Task: estimate the the RPA on formation and cohesion (on r2SCAN's orbitals) result for rutile germania (P4₂/mnm).
Answer: RPA atomization energy per atom 4.81 eV per atom and formation energy E_f at the RPA level -1.88 eV per atom
In experiments on GeO2 (P42/mnm), the cohesive energy is 340.9 kcal/mol (rutile) and the formation enthalpy is -138.7 kcal/mol (tetragonal, 298 K).